{"formula": "Al3GaO4", "sg": "C2", "xc": "PBEsol", "unit cell volume [Å³]": 205.1, "number of formula units Z": 2}
{"formula": "rutile HfO2", "sg": "P42/mnm", "xc": "PBEsol", "cell volume V [Å³]": 74.00, "number of formula units Z": 2}
{"formula": "Ni9SiSb2", "sg": "P4/mmm", "xc": "r²SCAN", "unit cell volume [Å³]": 142.2, "number of atoms in the cell": 12}
{"formula": "LaMnCoSi2", "sg": "I-4m2", "xc": "r²SCAN", "cell volume V (Z = 2) [Å³]": 172.1, "volume per atom [Å³]": 17.21}
{"formula": "RuSiO5", "sg": "C2/c", "xc": "r2SCAN+rVV10", "cell volume V [Å³]": 342.4, "number of atoms in the cell": 28}
{"formula": "Ar2LaInF6", "sg": "Fm-3m", "xc": "HSE06", "unit cell volume [Å³]": 709.2, "number of formula units Z": 4, "volume per atom [Å³]": 17.73}
{"formula": "CdZnO2", "sg": "P3m1", "xc": "PET-OMat-S+D3(BJ) (machine-learned potential)", "unit cell volume [Å³]": 171.4, "number of formula units Z": 3, "volume per atom [Å³]": 14.28}
{"formula": "ZrNb3N4", "sg": "Pm-3m", "xc": "SevenNet-0 (machine-learned potential)", "cell volume [Å³]": 91.40, "number of atoms in the cell": 8}
{"formula": "ZrSe2", "sg": "Fm-3m", "xc": "SevenNet-l3i5 (machine-learned potential)", "unit cell volume (Z = 4) [Å³]": 292.4}
{"formula": "Cd5Hg2S6Se", "sg": "Imm2", "xc": "Stillinger-Weber (force field)", "conventional cell volume (Z = 2) [Å³]": 709.0}
{"formula": "TaCu5Al4", "sg": "P4/mmm", "xc": "PBEsol", "cell volume V (10 atoms) [Å³]": 131.6}
{"formula": "Ba2Sn3PbO6", "sg": "P1", "xc": "BEEF-vdW", "unit cell volume (Z = 1) [Å³]": 270.7, "volume per atom [Å³]": 22.56}